Compound; Symmetry; System; Functional; Remark; Result; observed
RbFeMo₂O₈; #147; -; r²SCAN+U shifted to the HSE06 gap; -; "refractive index perpendicular to the c axis at 589 nm 1.96; n_c(589 nm) 1.98"; -
Pd₂PtCu; #123; -; N12; -; Debye characteristic temperature from elastic data 284.2 K; -
Co₈Au (001) surface; #139; d_slab = 5.3 Å; hybrid DFT (HSE06); doubtful: the cells may be in different spin or electronic states, so their differences needn't come from the stated change; magnetization M 1.8 μ_B/atom; -
La3Ga2AlO9; P-3m1; -; DFT (r2SCAN); -; "energy above the convex hull 27 meV atom⁻¹; cohesive energy (E_coh) 6.26 eV per atom; crystal density 7.07 g cm⁻³"; -
FeIrBr₆; #163; T = 600 K; r²SCAN+U+rVV10; -; "median speed of the phonons responsible for heat conduction along the hardest heat-flow direction 1.0 km s⁻¹; median lifetime of heat-carrying phonons along the direction of lowest thermal conductivity 13 ps"; -
Nb₃Mn₂Co₇; #166; -; DFT (r2SCAN); -; "d(log moment)/d(log volume) 1.72; bulk modulus 154 GPa"; -
Pd₅Cd; #65; -; DFT (r2SCAN); -; "mean Bader effective charge Q_B of Pd -0.11 e; mean Bader effective charge Q_B of Cd 0.56 e"; -
Ni₃Pt; #194; -; DFT (r2SCAN); -; "volume-normalized absorption cross section of a small nanosphere in water (400–700 nm) 15 μm²/μm³; volume-normalized absorption cross section of a small nanosphere in water (700–1350 nm) 3.3 μm²/μm³"; -
KLaGa₂I₆; #146; -; r²SCAN+rVV10; -; "electron occupation of the 3p subshell per potassium atom 6.0; centre of gravity of the occupied K 3p states with respect to the top of the valence band -14.04 eV; electron occupation of the 5d subshell per lanthanum atom 1.7; electron occupation of the 4f subshell per lanthanum atom 0.2; centre of gravity of the occupied La 4f states with respect to the top of the valence band -1.98 eV; electron occupation of the 4s subshell per gallium atom 1.9"; -
Ag2NiMnO4; P2/m; -; r²SCAN+U; -; "shortest Mn–O bond length 1.90 Å; shortest Ni–O bond length 2.03 Å; shortest Ag–O bond length 2.08 Å"; -
Si₃Ge(110) [P4̄m2] [diamond structure (100)]/SrTiO₃(100) [Pm3̄m], fit 2; -; -; r²SCAN+rVV10; -; "interfacial work of separation 1.70 J/m^2; d_min (film–substrate) 1.65 Å; dipole potential step across the interface 0.570 eV"; -
InCrF₄; #15; -; r²SCAN+U; -; "vibrational Helmholtz free energy at 50 K 48 meV atom⁻¹; vibrational Helmholtz free energy at 100 K 44 meV atom⁻¹; vibrational Helmholtz free energy at 200 K 29 meV atom⁻¹; vibrational Helmholtz free energy at 298 K 4 meV atom⁻¹; vibrational Helmholtz free energy at 600 K -111 meV atom⁻¹; vibrational Helmholtz free energy at 1000 K -320 meV atom⁻¹"; -
Ga₇P₃As₂Sb₂; #8; neutral Fᵢ, supercell of 42 atoms; hybrid DFT (HSE06); -; "theoretical largest gap near E_F 0.292 eV; theoretical gap between the highest occupied and lowest unoccupied levels 0.000 eV"; -
WO₃; #13; -; DFT (r2SCAN); -; "crystal density 7.14 g cm⁻³; decomposition energy ΔE_d (compound minus competing phases) -47 meV atom⁻¹; cohesive energy (E_coh) 6.43 eV per atom"; WO3 (P21/c): density 7.16 g/cm³ (specific gravity), cohesive energy 2439.8 kJ/mol (enthalpy of atomisation at 298.15 K)
Ba2CaNi3F12; R-3m; -; r²SCAN+U shifted to the HSE06 gap; -; "refractive index perpendicular to the c axis at 589 nm 1.55; n_c(589 nm) 1.56"; -
anticotunnite Na₂S; -; -; DFT (r2SCAN); -; "centre of the most intense infrared absorption band 184 cm-1; band strength A of the most intense IR absorption 124 km/mol; combined IR intensity of all vibrational modes 635 km/mol; wavenumber of the highest-lying longitudinal polar phonon 316 cm-1"; -
SrCaLa2Te4; P2/m; -; r²SCAN+rVV10; -; "mean Bader effective charge Q_B of Sr 1.41 e; mean Bader effective charge Q_B of Ca 1.44 e; mean Bader effective charge Q_B of La 1.55 e; mean Bader effective charge Q_B of Te -1.49 e"; -
CaRhIr₂Ga₄; #166; -; DFT (r2SCAN); -; formation energy per atom -0.6 eV per atom; -
Li₂SiSe₃; #44; -; DFT (r2SCAN); -; "crystal density 3.399 g cm⁻³; mean nearest-neighbor separation 2.339 Å; a-axis lattice constant 3.816 Å; b-axis lattice constant 11.98 Å; cell length c 5.962 Å; average Li-site bond length (4 nearest neighbors) 2.535 Å"; -
TiFeRh4Zn2; P4/mmm; -; DFT (r2SCAN); -; "magnetisation μ_0M 0.47 T; spin polarisation at the Fermi level 16 %"; -
Ca₂ReNi₂; #12; -; hybrid DFT (HSE06); -; DOS within ~0.4 eV of E_F 0.588 states/eV per atom; -
LiTlCuF₆; #15; -; r²SCAN+U; -; volume per atom 12 Å³/atom; -
MgIrAgIn; #216; Cu_Ag, sublattice concentration 1/8; DFT (r2SCAN); -; "a-axis lattice constant 6.465 Å; avg. dopant–NN distance (8 neighbors) 2.742 Å; atomic volume change ΔΩ/Ω_0 -0.904 %"; -
Ir₃In₂Al; #123; -; PET-OMAD-S (machine-learned potential); -; "C44 85.56 GPa; VRH Poisson's ratio 0.326; longitudinal sound speed in the polycrystalline material 4.507 km s⁻¹; v_t (polycrystal) 2.291 km s⁻¹; Debye characteristic temperature from elastic data 306.4 K"; -